barium strontium titanium selenide (BaSrTiSe4) in P21/m, no. 11 by r²SCAN and r²SCAN+rVV10 (remark: has imaginary modes) => high-frequency dielectric constant 5.59, real part of the refractive index 2.36, n_max − n_min 0.100, normal-incidence reflectance below the band gap 0.165, electronic polarizability 30.2 Å³ per formula unit, largest ωLO among the polar modes 391 cm^-1
B1 CdS by DFT-r2SCAN => high-frequency dielectric constant 7.77, ε_ion 21.2, real part of the refractive index 2.79, n_max − n_min 0.000, normal-incidence reflectance below the band gap 0.223, electronic polarizability 6.71 Å³ per formula unit [observed: CdS (P63mc): size of the birefringence = 0.014 (single crystal, at 550 nm); CdS (greenockite): refractive index = 2.43 (at 671 nm, lithium light); CdS (wurtzite, P63mc): electronic permittivity = 5.31]
NdP3O9·3H2O in P-6 by DFT-r2SCAN => high-frequency dielectric constant 2.52, ε_ion 3.70, real part of the refractive index 1.59, n_max − n_min 0.050, normal-incidence reflectance below the band gap 0.052, electronic polarizability 18.8 Å³ per formula unit
SrSO3 in P21/m, no. 11 by DFT-r2SCAN => high-frequency dielectric constant 2.98, ε_ion 5.56, real part of the refractive index 1.73, n_max − n_min 0.071, normal-incidence reflectance below the band gap 0.071, electronic polarizability 6.71 Å³ per formula unit
bismuth vanadium oxide (Bi4V2O11) in P-1, no. 2 by DFT-r2SCAN => high-frequency dielectric constant 5.56, ε_ion 36.9, real part of the refractive index 2.36, n_max − n_min 0.057, normal-incidence reflectance below the band gap 0.164, electronic polarizability 35.9 Å³ per formula unit [observed: Bi2VO5.5 (alloy): refractive index = 2.4 (film, at 532 nm)]
Cs4Au6S5 in P31m by r²SCAN and r²SCAN+rVV10 => high-frequency dielectric constant 4.40, ε_ion 2.36, real part of the refractive index 2.10, n_max − n_min 0.236, normal-incidence reflectance below the band gap 0.125, electronic polarizability 59.9 Å³ per formula unit
MgAl2Si6O16 in P1, no. 1 by DFT-HSE06 => high-frequency dielectric constant 2.24, real part of the refractive index 1.50, n_max − n_min 0.011, normal-incidence reflectance below the band gap 0.040, electronic polarizability 24.0 Å³ per formula unit
tin oxide (Sn2O3) in C2/m, no. 12 by r²SCAN and r²SCAN+rVV10 => high-frequency dielectric constant 5.31, ε_ion 5.18, real part of the refractive index 2.30, n_max − n_min 0.590, normal-incidence reflectance below the band gap 0.156, electronic polarizability 11.0 Å³ per formula unit
potassium iron sulfide (KFeS2) in C2/c, no. 15 by DFT-HSE06 => high-frequency dielectric constant 4.51, real part of the refractive index 2.12, n_max − n_min 0.525, normal-incidence reflectance below the band gap 0.129, electronic polarizability 12.9 Å³ per formula unit
Ba2CaCr2O6 in I4/mmm by DFT-HSE06 => high-frequency dielectric constant 4.36, real part of the refractive index 2.09, n_max − n_min 0.185, normal-incidence reflectance below the band gap 0.124, electronic polarizability 19.6 Å³ per formula unit
SbO2F in C2/c by DFT-r2SCAN => high-frequency dielectric constant 3.64, ε_ion 7.06, real part of the refractive index 1.91, n_max − n_min 0.277, normal-incidence reflectance below the band gap 0.097, electronic polarizability 5.62 Å³ per formula unit
GeVO(PO4) in P-1, no. 2 by DFT-HSE06 => high-frequency dielectric constant 3.67, real part of the refractive index 1.91, n_max − n_min 0.088, normal-incidence reflectance below the band gap 0.098, electronic polarizability 11.2 Å³ per formula unit